DFT results

orthorhombic copper niobate, at 300 K by DFT-r2SCAN => frequency below which heat is carried (50%) 71 cm-1, frequency below which heat is carried (90%) 219 cm-1